Simulation summary

Al1 Mg2 Sn1 in I4/mmm by DFT-HSE06 => unit cell volume 169.2 Å³, number of atoms in the cell 8